At the r2SCAN level, YAuZn (Pnma) shows a N(E_F) with SOC of 0.56 per eV per atom.
According to PBEsol, Ba2CaScSb2 (P-4m2) has a lowest ω_opt(Γ) (< 0 if imaginary) of 46.26 1/cm.
At the PBEsol level, cubic Ni5Ti (F-43m, cubic) shows a D(E) averaged from about 0.2 eV below to about 0.2 eV above E_F of 1.167 states/eV per atom.
At the PBEsol level, orthorhombic FeMn (Cmmm, orthorhombic) (+2.4% (010) biaxial strain) (remark: doubtful) shows a maximum first-shell bond length around manganese of 2.513 Å and an ε_⊥ (normal to the (010) plane) of -2.467 %.
At the r2SCAN+rVV10 level, triclinic AgBrS3 (P-1, triclinic) shows a nearest-neighbour S–S distance of 2.06 Å and a minimum Ag–Br interatomic distance of 2.74 Å.
According to r2SCAN+rVV10, C9H11O3N (P1) has an electron DOS mass m_de of 3.9 m_0, a conduction band effective density of states N_c at room temperature of 1.9e+20 cm^-3, an energy of the next conduction band above the lowest one of 0.19 eV, a hole effective mass m_h* of 13 m_0, a hole density-of-states effective mass of 16 m_0 and an effective density of states for holes at room temperature of 1.6e+21 cm^-3.
At the r2SCAN+U level, Cs2BaV3F12 (C2/m) shows a magnetic moment of 0.4 Bohr magnetons per atom.
According to r2SCAN, tetragonal BeCdGe2P4 (I-4, tetragonal) has a band center ε_3p − E_VBM of occupied P states of -3.07 eV.
According to r2SCAN+rVV10 with HSE06 band edges, WP2 (111) deposited on AlInP2 (100) [zincblende (110)] (remark: this method failed a lab check: a barrier's change between two metals on one substrate) has an E_c − E_F at the interface of 1.18 eV and an E_F − E_v at the interface of 1.01 eV.
At the r2SCAN level, rhombohedral Al3BP4 (R3m, rhombohedral) shows an atomic volume of 18 Å3/atom.
According to r2SCAN+rVV10 shifted to the HSE06 gap, tetragonal Pb3Se4Sr (I4/mmm, tetragonal) has a refractive index at 589 nm (E ⊥ c) of 4.88 and a refractive index along the c axis at 589 nm of 4.21.
At the r2SCAN level, tetragonal La8Mg (I4/mmm, tetragonal) shows a mean Bader effective charge Q_B of La of 0.06 e and a mean Bader effective charge Q_B of Mg of -0.48 e.